First-principles data

Task: estimate the SCAN result for Ag$_{4}$ScY (Cmmm).
Answer: formation energy -0.37 eV/atom

Task: estimate the r2SCAN meta-GGA result for CoGa$_{2}$ (Fddd).
Answer: formation energy -0.14 eV/atom

Task: estimate the HSEsol result for Hg3AsS4Br (P63mc).
Answer: formation energy -0.31 eV/atom

Q: What does RPBE give for rutile titanium dioxide?
A: The formation energy is -2.83 eV/atom.
When TiO2 (P42/mnm) is measured, the formation enthalpy is -944.6 kJ/mol (rutile, 298.15 K).

Q: What does r2SCAN meta-GGA give for Mn$_{5}$Os$_{3}$ (Cmmm)?
A: The formation energy is -0.08 eV/atom.

Q: What does r2SCAN meta-GGA give for ytterbium(II) chloride (YbCl$_{2}$) (Pbca)?
A: The formation energy is -2.62 eV/atom.
Experimentally, YbCl2 (Pbca) has a formation enthalpy of -191.1 kcal/mol (298 K).

Q: What does r2SCAN meta-GGA give for CoF$_{48}$In$_{8}$P$_{7}$ (P$\bar{1}$)?
A: The formation energy is -2.56 eV/atom.

Q: What does r2SCAN meta-GGA give for C$_{8}$CaMg$_{3}$ (Immm)?
A: The formation energy is 0.17 eV/atom.